Simulation summary

DFT-PBEsol gives BiBr$_6$LiNa$_2$ (space group R3) a computed smallest direct gap of 3.496 eV.

r2SCAN+rVV10 predicts that glassy GeSbSe (atomic ratio Ge:Sb:Se = 17:50:33) (remark: a learned potential made the glass) has a density of 5.50 g/cm³.

DFT (r2SCAN) gives the 193Ir Mössbauer spectrum of Sc3IrCu (space group Cmcm) an isomer shift against Ir metal (Ir) of 2.36 mm/s.

r2SCAN+rVV10 gives glassy GeSbTeSe (atomic ratio Ge:Sb:Te:Se = 28:5:24:43) (remark: a learned potential made the glass) a density of 4.796 g/cm³, a Young's modulus of 18.750 GPa, a mean coordination of 2.603, a mean bond length of 2.502 Å and a formation energy of -0.110 eV/atom.

DFT (r2SCAN) gives Al$_2$La$_6$N (space group Fm$\bar{3}$m) a log moment slope with log volume of 0.29 and a hydrostatic bulk modulus of 41.1 GPa.

DFT (r2SCAN) gives Cd$_4$Cs$_3$F$_{12}$ (space group Im$\bar{3}$m) a reflectance (450 nm) of 3 %, a reflectance (550 nm) of 2 %, a reflectance (633 nm) of 1 % and a reflectance (650 nm) of 1 %.

r2SCAN+rVV10 with HSE06 band edges gives Pm-3n Nb3Te(100) on P43212 ZnP2(001) (remark: this method failed a lab check: a barrier's change between two metals on one substrate) an electron barrier of 0.99 eV and a hole barrier of 1.14 eV.

DFT (r2SCAN) gives CuInGa5 (space group P4/mmm) a permittivity at 633 nm (ε1) of -43 and a permittivity at 633 nm (ε2) of 28.